According to r2SCAN+rVV10, a-(In2O3)0.739(SiO2)0.261 (remark: a learned potential made the glass; this method failed its lab check; its conductivities tend to be low) has a vibrational thermal conductivity at 600 K in the Allen–Feldman model of 0.799 W/(m·K).
At the r2SCAN+rVV10 level, C18H38N4O7 (space group C2) shows a mean C Bader volume of 7.5 Å³, a mean H Bader volume of 5.6 Å³, a mean O Bader volume of 17.1 Å³ and a mean N Bader volume of 13.1 Å³.
At the r2SCAN with HSE06 band edges level, the ErS–6H-SiC(000-1) interface (remark: this method failed its lab check; 4f levels left out) shows an n-SBH of 2.72 eV and a p-SBH of 0.19 eV.
According to r2SCAN+rVV10 with HSE06 band edges, a film of hexagonal CdS(0001)A on Bi2Se3O10(100) has a valence band offset ΔEv (positive if lower in Bi2Se3O10) of 1.33 eV and a conduction band offset ΔEc (positive if lower in Bi2Se3O10) of -1.17 eV.
According to DFT-r2SCAN, LaPt2Zn2 (space group I4/mmm) has a ΔSC of 0.061 meV, a London length λL of 46 nm, a coherence length in the superconducting state of 1600 nm, a phonon-enhanced Sommerfeld coefficient of 7.2 mJ/(K² mol of formula units), a density of states at the Fermi level for both spins of 0.41 per eV per atom and a plasma energy ħω_p of 5.2 eV.
According to DFT-r2SCAN, Co15P49 (space group R-3) has a density of 4.34 g cm⁻³, an energy relative to competing phases of 26 meV atom⁻¹, a cohesive energy of 4.15 eV/atom and an electronic DOS g(EF) of 0.19 per eV per atom.
According to DFT-PBEsol, Y3Ni2Ag3 (space group P-62m) has an E_f of -0.37 eV/atom.
At the r2SCAN+rVV10 level, ZrC(100) deposited on CdO(100) shows a shortest interfacial contact distance of 2.27 Å and an interface dipole of 0.0775 eV.
At the DFT-r2SCAN level, Y2PdCu2 (space group C2/m) shows an absorption cross section per unit volume of a small sphere in water from 400 to 700 nm of 23 μm²/μm³ and an absorption cross section per unit volume of a small sphere in water from 700 to 1350 nm of 5.4 μm²/μm³.
According to DFT-r2SCAN, Sc2CrAl3 (space group P6_3/mmc) has an incompressibility of 94 GPa.
According to DFT-HSE06, Bi vacancy in Ba2BiSbO6 (space group R-3) has a trap level Et − Ev (−1/−3) of 0.43 eV and a trap depth Ec − Et (−1/−3) of 2.44 eV.
At the DFT-r2SCAN level, Si 2p core-level photoemission in ScCu2Si2 (space group I4/mmm) (reference: silicon, in space group 227) shows an EB referred to the Fermi level of 98.78 eV, a XPS chemical shift of -0.01 eV, an initial-state term of the binding energy shift ΔEB of 0.30 eV and a screening contribution to the core-level shift of -0.31 eV.